Computed values

At the GFN1-xTB (tight binding) level, WMo2ReS8 (No. 25) (remark: doubtful: it relaxed to a cell whose proportions differ from the given one's by over 8%) shows a unit-cell volume of 209.4 Å³ and a number of formula units Z of 1.
According to PET-OMAD-S (machine-learned potential), otavite (cadmium carbonate) (No. 167) has a unit-cell volume (hexagonal axes) of 343.0 Å³, a number of formula units Z of 6 and a volume per atom of 11.43 Å³.
According to SevenNet-0 (machine-learned potential), Zr4Co3NiGe4 (No. 121) has a unit-cell volume (24 atoms) of 381.3 Å³.
At the EAM (force field) level, CoFe2 (No. 65) shows a unit-cell volume of 137.8 Å³ and a number of formula units Z of 4.